NbTe₂ (niobium(IV) telluride) (P6₃mc), gap: HSE06, wavelength: 365, period: 100, width: 30, height: 225
functional: Meep, on r2SCAN
extinction ratio of the wire-grid polarizer at 365 nm: 64.2 dB
optical transmittance of the wire grid at a wavelength of 365 nm: 46 %